## Ta2Fe3Ge (R-3m)
phonons alone in PBEsol, with the spins held in order, at 300 K results
ρph(300 K): 139.60 μΩ cm
phonon-limited electron mean free path at room temperature: 1.4 nm

## tetragonal Sc3AgAs2Se2 (P-4m2), at the lattice parameters of AgAl3As2Se2
PBEsol results
wavenumber of the lowest-lying optical phonon at the Brillouin zone centre (negative if imaginary): -61.19 cm⁻¹

## C11b NbSi2, (103) surface plane
r2SCAN results
E_surf: 1.8 J/m^2

## trigonal IrZnAgF6 (P-31c)
r2SCAN shifted to the HSE06 gap results
E_onset (direct absorption, α = 1/μm): 4.29 eV
theoretical blueshift of the absorption onset from the bandgap: 0.73 eV
E_onset (direct absorption, α = 10/μm): 5.20 eV
589 nm absorption coefficient due to k-conserving transitions: 0.00 per μm
maximum theoretical PV efficiency for a 0.5-micrometer-thick absorber (direct absorption only): 0.0 %

## ScIn3S6 (R-3)
r2SCAN+rVV10 results
bulk modulus: 87 GPa

## Co2VSi (P63/mmc)
r2SCAN results
bulk modulus: 215 GPa

## tetragonal VHfSi (P4/nmm)
r2SCAN results
bulk modulus: 172 GPa

## orthorhombic GaMgSbSe (Pmn2_1), donors: 5, acceptors: 5, bias: 0.3
HSE06 with spin-orbit coupling, on the junction's k-mesh results
theoretical energy gap Eg of the crystal forming the junction (spin-orbit interaction included): 1.58 eV

## Hf2Ir3Zn2 (C2/m)
r2SCAN results
L* (CIELAB colour): 76
a* (CIELAB colour): -2
colour coordinate b*: 7
chroma (C*ab): 7

## ternary skutterudite Rh2Ge3Se3 (R-3)
r2SCAN results
E(VB) − E(VB−1): 0.92 eV

## rhombohedral Ti12Zr6O (R-3m)
r2SCAN results
bulk modulus: 111 GPa

## NbPd12Al3 (P4/mmm)
r2SCAN results
mean atomic volume: 15 Å3/atom

## Bi3InSe6 (R3m)
strained cells' levels (r2SCAN, without spin-orbit coupling) results
CBM deformation potential E_def: 3.5 eV

## orthorhombic C4H8ClLiO2 (P2_12_12_1)
r2SCAN+rVV10 results
theoretical bandgap energy: 5.9 eV

## Zr6CrAl2 (P-62m)
r2SCAN results
plasma frequency ωp: 2.08 eV
root-mean-square Fermi velocity: 2.01 ×10⁵ m/s
resistivity–mean free path product (ρλ): 25.4 ×10⁻¹⁶ Ω m²
ħω_p,min: 1.39 eV
plasma frequency along the direction where it is highest: 3.02 eV
resistivity × MFP along the best axis: 13.5 ×10⁻¹⁶ Ω m²

## MgCd2AsClI2 (Pm)
PBEsol+U results
remark: doubtful
mean high-frequency relative permittivity: 5.321
polarization-averaged long-wavelength refractive index: 2.307

## monoclinic C14H12F2MgO6 (P2_1/c)
r2SCAN+rVV10 results
m*_DOS,h: 17 m₀
valence band effective density of states Nv at room temperature: 1.7e+21 per cm³
E(VB) − E(VB−1): 0.00 eV

## tetragonal In2Cu2Rh2ZrHf (P-4m2)
r2SCAN results
reflectivity for light of wavelength 450 nm: 53 %
reflectivity for light of wavelength 550 nm: 42 %
reflectivity for light of wavelength 633 nm: 36 %
reflectivity for light of wavelength 650 nm: 37 %

## tetragonal ZnIr4Y2Si3 (P-4m2)
r2SCAN results
principal EFG component Vzz at the Y site: 3.61 ×10²¹ V/m²
(Vxx − Vyy)/Vzz at the Y site: 0.17

## orthorhombic CdBa2Te3 (Pnma)
r2SCAN+rVV10 and r2SCAN results
frequency of the most intense IR-active phonon: 97 cm⁻¹
IIR of the strongest band: 177 km/mol
IR intensity summed over all modes: 848 km/mol
highest longitudinal-optic (LO) polar mode frequency: 162 cm⁻¹

## 2H-WSe2, N_{Se}–V_{W}
HSE06 results
remark: N_Se–v_W(0) is lower with its parts further apart
complex binding energy (positive = bound) for p-type limit, EF = Ev: -0.12 eV
complex binding energy (positive = bound) for neutral pair from neutral constituents: -0.12 eV

## monoclinic Zn4Cu2Sr9O14 (C2/m), holes
r2SCAN + spin-orbit coupling results
remark: The holes are so heavy that they may hop rather than move in bands, which the calculation assumes
thermoelectric power (TEP) at 600 K with doping of 1e+18 per cubic centimetre: 769 μV/K
thermoelectric power (TEP) at 600 K with doping of 1e+19 per cubic centimetre: 571 μV/K
thermoelectric power (TEP) at 600 K with doping of 1e+20 per cubic centimetre: 373 μV/K
thermoelectric power (TEP) at 600 K with doping of 1e+21 per cubic centimetre: 178 μV/K

## orthorhombic Li2Si2O5 (Pbcn)
r2SCAN results
rms displacement of Li along the a axis at 298 K: 0.100 angstrom
u_rms(Li) along b at 298 K: 0.110 angstrom
rms vibrational amplitude of lithium in the c direction at 298 K: 0.109 angstrom
rms displacement of Si along the a axis at 298 K: 0.073 angstrom
u_rms(Si) along b at 298 K: 0.066 angstrom
rms vibrational amplitude of silicon in the c direction at 298 K: 0.070 angstrom

## YCrO4F (C2/m)
r2SCAN results
average electron effective mass: 2.20 m₀

## monoclinic CaGeBr4 (C2)
r2SCAN+rVV10 shifted to the HSE06 gap results
E_onset (direct absorption, α = 1/μm): 3.91 eV
theoretical blueshift of the absorption onset from the bandgap: 0.32 eV
E_onset (direct absorption, α = 10/μm): 4.31 eV
589 nm absorption coefficient due to k-conserving transitions: 0.00 per μm
maximum theoretical PV efficiency for a 0.5-micrometer-thick absorber (direct absorption only): 0.1 %

## tetragonal Al8Cu (I4/mmm), +1% (001) biaxial strain
HSE06 results
mean atomic volume: 16 Å3/atom

## hexagonal In3PtNi2Y3 (P-62m)
r2SCAN results
ε1 at 633 nm: 3.9
Im(ε) at 633 nm: 17

## trigonal CoLa8BaSi6O26 (P3)
HSE06 results
theoretical bandgap energy: 5.1 eV

## tetragonal Co2EuP2 (I4/mmm)
PBEsol results
wavenumber of the lowest-lying optical phonon at the Brillouin zone centre (negative if imaginary): 145.3 cm⁻¹

## monoclinic PtSSe (C2/m), free-standing 2D crystal, number of layers: 4
HSE06+D3 results
conduction band minimum below the vacuum level: 4.6 eV

## hexagonal VTaGe (P-62m)
r2SCAN results
mean atomic volume: 15 Å3/atom

## Rb2KYF6 (P21/c)
r2SCAN results
rms displacement of Rb along the a axis at 298 K: 0.166 angstrom
u_rms(Rb) along b at 298 K: 0.160 angstrom
rms vibrational amplitude of rubidium in the c direction at 298 K: 0.174 angstrom
rms displacement of K along the a axis at 298 K: 0.135 angstrom
u_rms(K) along b at 298 K: 0.127 angstrom
rms vibrational amplitude of potassium in the c direction at 298 K: 0.133 angstrom